## cubic Be$_{2}$IrLi in Fm-3m
r2SCAN+rVV10 results
total magnetic moment per formula unit: 0.00 μB

## hexagonal Ta$_{8}$K$_{3}$Te$_{4}$Se$_{6}$S$_{6}$ in P-6m2
r2SCAN meta-GGA results
remark: the magnetic order is undecided
net magnetic moment: 0.00 μB/formula unit

## Ca2ZnGe2O7 in P-421m
r2SCAN meta-GGA results
net moment m per formula unit: 0.00 Bohr magnetons

## tetragonal SnAlMg in I4/mmm
r2SCAN meta-GGA results
total magnetic moment per formula unit: 0.00 μB

## monoclinic Al$_{7}$Fe$_{2}$Si$_{2}$ in P2$_{1}$/c
r2SCAN meta-GGA results
magnetic moment per formula unit: 0.00 μB

## tetragonal Al$_{2}$CuMn in P4/mmm
HSE06 hybrid DFT results
remark: other calculations of this phase find no net moment
magnetic moment: 3.38 μB per formula unit

## BaAu12 in I4/mmm
r2SCAN meta-GGA results
net magnetic moment: 0.00 μB/formula unit

## orthorhombic Ti$_{4}$CN in Imma
r2SCAN meta-GGA results
remark: the magnetic order is undecided
total magnetic moment: 0.46 μB per formula unit

## orthorhombic Ir$_{4}$FeRu in Pmmm
r2SCAN-L results
magnetic moment: 2.26 μB/formula unit

## orthorhombic MnNaK$_{4}$O$_{4}$ in Pmmn
r2SCAN meta-GGA results
remark: another spin order may be lower
magnetic moment: 4.0 μB per formula unit

## cubic NbCoSr$_{2}$O$_{6}$ in Fm-3m
HSE06 hybrid DFT results
net magnetic moment: 0.00 μB/formula unit

## rhombohedral InAuZn$_{2}$S$_{4}$ in R-3m
r2SCAN meta-GGA results
magnetic moment per formula unit: 0.00 μB

## cubic zinc sulfide (ZnS) in Pa-3
HSE06 hybrid DFT results
magnetic moment: 0.00 μB/formula unit

## trigonal Mg$_{2}$SrF$_{6}$ in P-31m
r2SCAN meta-GGA results
net magnetic moment: 0.00 μB per formula unit

## SnVOF5 in C2/m
PBE+U results
remark: another spin order may be lower
net magnetic moment: 1.00 μB per formula unit

## LiNbO3-type MnTiO$_{3}$
TPSS results
remark: not the ground state
magnetic moment: 5.0 μB/formula unit